Calculated properties

PET-MAD-S 1.6 (machine-learned potential) gives monoclinic NaBiW2S8 (C2/m) a conventional cell volume (48 atoms) of 1097 Å³.

r2SCAN predicts that Cu3Sn4 (C2/m) has a unit cell volume (14 atoms) of 275.5 Å³.

r2SCAN+U gives triclinic Y7Cu16TiO32 (P1) a unit-cell volume (56 atoms) of 598.1 Å³.

r2SCAN predicts that Ti3Cu (Pm-3m) has a unit cell volume (Z = 1) of 62.20 Å³ and a volume per atom of 15.55 Å³.

SevenNet-0 (machine-learned potential) predicts that orthorhombic NbOTe (Cmmm) has a unit cell volume of 225.6 Å³ and a number of formula units Z of 4.

r2SCAN+rVV10 predicts that cubic Ca3InO (Pm-3m) has a cell volume V (5 atoms) of 114.3 Å³.

r2SCAN predicts that LaCu2 (P6/mmm) has a unit cell volume of 61.79 Å³ and a number of formula units Z of 1.

PET-MAD-S 1.6 (machine-learned potential) gives triclinic Cd2SiGeP3As (P1) a unit cell volume of 180.0 Å³ and a number of formula units Z of 1.

PET-OMAD-S (machine-learned potential) predicts that hexagonal Sn2SbCl (P-6m2) has a cell volume (Z = 1) of 117.8 Å³ and a volume per atom of 29.44 Å³.

MACE-MPA-0 (machine-learned potential) predicts that monoclinic GeSi6C (Pm) has a volume of the conventional unit cell (8 atoms) of 143.2 Å³.

PBE+U predicts that orthorhombic Sr4Fe6WO16 (Fmm2) has a unit cell volume (108 atoms) of 2036 Å³.

PET-OMat-S (machine-learned potential) predicts that ZnGeO3 (C2/m) has a unit-cell volume (Z = 4) of 219.7 Å³.

PBEsol gives LaCu2SnGe (I4mm) a unit cell volume of 193.1 Å³ and a number of atoms in the cell of 10.

r2SCAN gives TaRuSb (F-43m) a volume of the conventional unit cell of 232.9 Å³ and a number of atoms in the cell of 12.

SevenNet-l3i5 (machine-learned potential) gives LiNbO3-type NiTiO3 a unit cell volume (hexagonal axes, Z = 6) of 311.7 Å³.

vdW-DF-cx gives fcc Ni a volume of the unit cell (4 atoms) of 41.81 Å³.